Computed values

Formula; Symmetry; Case; Theory; Remark; Result
TiNiIrSn; #119; lattice parameters set to TiIrRhSn values; AM05; doubtful: the average over energy may be far from the value at the Fermi level itself, and can even change the other way; "mean density of states in a window of roughly ±0.2 eV centred on EF 0.722 states/eV per atom; mean Fermi velocity ⟨vF⟩ 1.598 10⁵ m/s; spin polarization near the Fermi level -4.42 %"
lanthanum oxyselenide; #139; biaxial ε∥ = -1%, (001) plane; PBEsol; -; "lowest zone-center optical phonon frequency (negative if imaginary) 82.33 1/cm; average κL at room temperature 10.72 W m⁻¹ K⁻¹; κph(300 K) perpendicular to the c axis 13.34 W m⁻¹ K⁻¹; c-axis component of the lattice thermal conductivity tensor at room temperature 5.494 W m⁻¹ K⁻¹; mean κ_lat of the monoisotopic crystal at room temperature 10.94 W m⁻¹ K⁻¹"
cubic Laves phase TiCo₂; -; -; r2SCAN; -; "density 7.36 g/cm^3; formation energy ΔEcp relative to the most competing phases 48 meV/atom; E_coh 4.94 eV/atom; electronic DOS g(EF) 0.72 per eV per atom"
CeSi5; Immm; -; r2SCAN; -; site-resolved magnetic moment (Ce) 0.25 μ_B
ScNi₂; #227; -; r²SCAN0; -; "local spin moment on Sc 0.52 μ_B; local spin moment on Ni 0.64 μ_B"
Sc₄IrZn₂Al; #166; -; r2SCAN; -; "mean Bader effective charge QB of Sc 1.48 e; mean Bader effective charge QB of Ir -2.61 e; mean Bader effective charge QB of Zn -1.04 e; mean Bader effective charge QB of Al -1.22 e"
HoNiSb(110)/Si(110); -; -; r²SCAN+rVV10 with HSE06 band edges; 4f levels left out; "valence band offset ΔEv (positive if lower in Si) 0.302 eV; conduction band offset ΔEc (positive if lower in Si) -0.400 eV"
KBrCl₆; #12; -; HSE06; -; computed electronic band gap 3.19 eV
Ag₂SbTe; #38; -; r2SCAN; -; "silver 4d density of states at the Fermi energy per eV per silver atom 0.060; antimony 5s density of states at the Fermi energy per eV per antimony atom 0.039; antimony 5p density of states at the Fermi energy per eV per antimony atom 0.49; tellurium 5s density of states at the Fermi energy per eV per tellurium atom 0.021; tellurium 5p density of states at the Fermi energy per eV per tellurium atom 0.55"
Hf₄Fe₃Al₁₆; #123; -; r2SCAN; -; "Hf 5d electron count per atom (filled states) 3.4; mean energy of the filled hafnium 5d states measured from the Fermi level -2.80 eV; Fe 3d electron count per atom (filled states) 7.3; mean energy of the filled iron 3d states measured from the Fermi level -1.67 eV; Al 3p electron count per atom (filled states) 2.2; mean energy of the filled aluminum 3p states measured from the Fermi level -3.85 eV"
Mn₃TiO₈; #6; -; r²SCAN+U; -; "modulus of elasticity in shear 76 GPa; modulus of elasticity 192 GPa"
Zn4S2SeTe; Pm; under -2.4% of biaxial strain in the (001) plane ({10-10} on the underlying hexagonal axes); PBEsol; -; "length of lattice vector a 6.349 Å; b lattice parameter 3.866 Å; unit cell dimension c 6.992 Å"